Y4CSe3 (space group Cmmm)
functional: r²SCAN
bulk modulus: 88 GPa

BaPdO₃ (space group R3̄m, rhombohedral)
functional: r2SCAN shifted to the HSE06 gap
refractive index at long wavelengths: 2.53
electronic permittivity: 6.42
refractive index at 589 nm: 2.86
birefringence at long wavelengths: 0.198
birefringence at 589 nm: 0.157
onset of direct absorption at 1 per μm: 2.27 eV

Hf₃VS₈ (space group C2/m, monoclinic)
functional: r2SCAN+rVV10
sizes of spin moments (with spin-orbit coupling, V): 1.10 μB
net spin moment (with spin-orbit coupling): 1.01 μB per formula unit

Ti₂CrPt (space group P4/mmm, tetragonal)
functional: r²SCAN
states at Fermi level with spin-orbit coupling: 0.55 per eV per atom
cohesive energy with spin-orbit coupling: 5.01 eV/atom

Mg₃Rh₃CuZn₂ (space group P6̄2m, hexagonal)
functional: r²SCAN
interband ε2 (0.5 eV): 39
interband ε2 (0.75 eV): 36
interband ε2 (1 eV): 39
interband ε2 (1.25 eV): 24
interband ε2 (1.5 eV): 19
interband ε2 (2 eV): 12

CaN₂ (space group I4/mmm, tetragonal)
functional: r²SCAN
field gradient Vzz (Ca): -5.12 ×10²¹ V/m²
field gradient's asymmetry (Ca): 0.00
quadrupole coupling size (Ca): 5.05 MHz
highest NQR line (Ca): 1.08 MHz
field gradient Vzz (N): 0.03 ×10²¹ V/m²

Te₂O₂SeS (space group Pm, monoclinic), +2% biaxial strain in the (001) plane, other dimensions held
functional: HSE06+D3
onset of strong absorption (10 per μm): 3.186 eV
reflectance at 589 nm: 24.52 %
refractive index at 589 nm: 2.961
extinction coefficient at 589 nm: 0.000
refractive index at 193 nm: 1.498
extinction coefficient at 193 nm: 1.854

Sr₂PdH₆ (space group I4/mmm, tetragonal)
functional: r²SCAN
sunlight absorbed by an opaque piece: 44 %
width of hyperbolic range: 2.33 eV
mean interband ε2 from 800 to 2500 nm: 3.5